* PdFe3 (Fm-3m): MEAM (force field) cell volume (16 atoms) 197.3 Å³
* Sr3MoTe5 (Amm2): r2SCAN cell volume (18 atoms) 651.2 Å³, volume per atom 36.18 Å³
* RuBe4 (I4/m): r2SCAN cell volume 93.10 Å³, number of formula units Z 2
* VCrMnGe (F-43m): MACE-MPA-0 (machine-learned potential) cell volume (Z = 4) 197.2 Å³
* In5Ga3Se7S (P3m1): r2SCAN+D3(BJ) cell volume 436.0 Å³, number of atoms in the cell 16, volume per atom 27.25 Å³
* Ca4Au3Pb (P4/mmm): PBEsol cell volume (8 atoms) 193.6 Å³
* Sr4CaO5 (I4/m): PBEsol cell volume 325.4 Å³, number of atoms in the cell 20, volume per atom 16.27 Å³
* Ga2Al3As5 (Cm): GFN1-xTB (tight binding) cell volume 451.9 Å³, number of formula units Z 2, volume per atom 22.59 Å³
* Ca2GaSe4 (P2_1/c): r2SCAN cell volume 1453 Å³, number of formula units Z 8
* SrAuZn (Pnma): r2SCAN cell volume 283.9 Å³, number of formula units Z 4, volume per atom 23.66 Å³
* scheelite lanthanum niobate: HISS cell volume 335.4 Å³, number of formula units Z 4
* Pb4Ge3Sn (R3m): HSE12 cell volume (hexagonal axes, 24 atoms) 792.8 Å³
* B2 VRu (Pm-3m): LDA cell volume (2 atoms) 25.64 Å³
* ErCuSi (P6_3/mmc): PBE cell volume 109.2 Å³, number of atoms in the cell 6
* Sr2Bi3 (Pnna): r2SCAN cell volume (Z = 4) 715.8 Å³
* Y4HfRu (P4/mmm): TM cell volume 158.7 Å³, number of atoms in the cell 6, volume per atom 26.45 Å³
* Rb2Cs2Au8AsP3 (C222): PBEsol cell volume 1024 Å³, number of formula units Z 2
* Mn3Ir (P6_3/mmc): PBE cell volume (8 atoms) 93.42 Å³, volume per atom 11.68 Å³
* TiNb2Mo3Co7 (R3m): PBEsol cell volume (hexagonal axes, Z = 3) 490.2 Å³
* ZrFeRhGa (F-43m): MACE-MPA-0 (machine-learned potential) cell volume 241.1 Å³, number of atoms in the cell 16
* NaCu4Cd8 (I4/mmm): r2SCAN+rVV10 cell volume (26 atoms) 468.0 Å³
* lithium niobate (P2_12_12): HSE06 cell volume (Z = 8) 430.8 Å³
* L12 Ni3Ge (Pm-3m): LDA cell volume (4 atoms) 42.37 Å³
* Cs2KMn2O4 (Cmcm): PBE+U cell volume 798.8 Å³, number of formula units Z 4